* BaBi2O6 (P-31m): r²SCAN valence-band hole effective mass within the ab plane 5.6 m₀, m*h,∥c 3.0 m₀
* Ca5In2Bi6 (Pbam): r2SCAN+rVV10 electronic density of states at the Fermi level N(EF) 0.17 per eV per atom
* CuAuF6 (R-3): r²SCAN conduction-band effective mass 1.10 m₀
* Rb3CePa2Te6 (C2/m): r2SCAN+rVV10 energy above hull (E_hull) 27 meV atom⁻¹, atomisation energy per atom 4.26 eV per atom, crystal density 5.85 g/cc, ΔEf with SOC -1.282 eV per atom
* Nd2O2(O2) (C2/m): r²SCAN (remark: 4f levels left out) energy above hull (E_hull) 0.0 meV atom⁻¹, crystal density 6.69 g/cc
* SrCoRuO5 (C2/c): time-dependent r2SCAN position of the main maximum of −Im(1/ε) in TD-DFT 31.4 eV
* In2BSbAs2 (Imm2): GGA-PBEsol average volume per atom 25 A^3/atom
* LaPdAu2 (Cmcm): r²SCAN NN Pd–Au separation 2.79 Å, NN La–Pd separation 2.97 Å
* LaRhSb2 (P4/nmm): r2SCAN+rVV10 Sb 5s electron count per atom (filled states) 1.6, antimony 5s band centre (filled states only, Fermi level at zero) -9.67 eV, Sb 5p electron count per atom (filled states) 3.3, antimony 5p band centre (filled states only, Fermi level at zero) -3.16 eV
* SbGa3N2P2 (P3m1): MACE-MPA-0 (machine-learned potential) G_VRH 17.18 GPa, Young's modulus (Voigt–Reuss–Hill average) 47.81 GPa, C11 115.0 GPa, C12 64.19 GPa, C13 46.39 GPa, C33 116.2 GPa
* melt-quenched amorphous B-Si-Y-O (cation ratio B:Si:Y = 61:23:16): r²SCAN (remark: a learned potential made the glass) low-frequency dielectric constant 6.009
* Mg3AsN (P4/mbm): r2SCAN+SOC undoped electrical conductivity over relaxation time at 900 K 3.6e-05 ×10¹⁸ per Ω m s